Computed values

formula; space group; method; result
Ti₃ZrO₈; P-42m; DFT-PBEsol; "unit-cell volume 120.3 Å³; number of formula units Z 1"
HfTiCu3; P4/nmm; MACE-MPA-0 (machine-learned potential); unit-cell volume (10 atoms) 148.9 Å³
SrRuGa; P4/nmm; DFT (LDA); "unit-cell volume (6 atoms) 133.3 Å³; volume per atom 22.22 Å³"
Al2CTe; P-4m2; DFT (LDA); "unit-cell volume 72.59 Å³; number of atoms in the cell 4"
kesterite MgCu₂SnS₄; -; PET-OMAD-S (machine-learned potential); "unit-cell volume 323.0 Å³; number of atoms in the cell 16; volume per atom 20.19 Å³"
delafossite copper(I) gallium oxide; R-3m; DFT-r2SCAN; unit-cell volume (hexagonal axes, 12 atoms) 130.7 Å³
LiRhIn₂; Fm-3m; MACE-MPA-0 (machine-learned potential); unit-cell volume (16 atoms) 279.1 Å³
CaHfN₂; R-3m; DFT-r2SCAN; "unit-cell volume (hexagonal axes) 156.0 Å³; number of formula units Z 3"
KVTcO₅; P2₁/m; r2SCAN+U; "unit-cell volume 229.6 Å³; number of formula units Z 2"
cubic yttrium(III) oxide; Ia-3; revTPSS; unit-cell volume (80 atoms) 1200 Å³
Ni₂MnO₄; Cmmm; DFT-r2SCAN; "unit-cell volume 140.1 Å³; number of formula units Z 2"
FeSiN₂; Pna2₁; DFT-r2SCAN; unit-cell volume (Z = 4) 165.4 Å³
HfTi₃N₄; I4/mmm; DFT-HSE06; "unit-cell volume 159.3 Å³; number of formula units Z 2; volume per atom 9.958 Å³"
indium(III) arsenide; P4₂/mnm; DFT (LDA); unit-cell volume (Z = 4) 229.8 Å³
Au₈Ag₂InSn; C2/m; DFT-r2SCAN; unit-cell volume (24 atoms) 438.6 Å³
LiMg2; P-3m1; PET-OMat-S (machine-learned potential); "unit-cell volume (6 atoms) 130.4 Å³; volume per atom 21.74 Å³"
TiPd; R-3m; DFT-PBE; "unit-cell volume (hexagonal axes) 95.49 Å³; number of formula units Z 3"
GaN; P63/mmc; DFT-PBE; unit-cell volume (Z = 2) 46.77 Å³
Fr4OBr2; I4/mmm; r2SCAN+rVV10; unit-cell volume (14 atoms) 623.3 Å³
NaAgS; Cmme; DFT-r2SCAN; unit-cell volume (12 atoms) 287.9 Å³
InGa₅Bi₆; P3m1; DFT-PBEsol; "unit-cell volume 393.7 Å³; number of formula units Z 1"
TiCoCuSn; F-43m; DFT-PBEsol; "unit-cell volume 223.5 Å³; number of atoms in the cell 16"
ordered Mg₀.₇₅Zn₀.₂₅Se; P4/mmm; PBE+D3; "unit-cell volume (8 atoms) 159.6 Å³; volume per atom 19.95 Å³"
YAuTi2O6; Pmn21; PW91; unit-cell volume (Z = 2) 244.1 Å³
palladinite (palladium monoxide); -; DFT-PBE; "unit-cell volume (4 atoms) 51.60 Å³; volume per atom 12.90 Å³"
SrLiAs; P-6m2; DFT-PBEsol; "unit-cell volume 70.34 Å³; number of formula units Z 1; volume per atom 23.45 Å³"
Gd₂Ni₂O₅; P2₁/c; r2SCAN+U; "unit-cell volume 907.2 Å³; number of formula units Z 8"
Rb₆RuF₁₂; R-3; DFT-r2SCAN; "unit-cell volume (hexagonal axes) 1383 Å³; number of formula units Z 3; volume per atom 24.27 Å³"
Al2O3; C2/c; DFT-PBEsol; unit-cell volume (Z = 4) 234.0 Å³
half-Heusler TiCoSb; F-43m; LAK; unit-cell volume (12 atoms) 208.0 Å³
CoPt₅; P4/mmm; OFR2; "unit-cell volume 86.61 Å³; number of atoms in the cell 6"
La₄Se₃S; Pm-3m; r2SCAN+D3(BJ)-ATM; "unit-cell volume 219.4 Å³; number of formula units Z 1; volume per atom 27.42 Å³"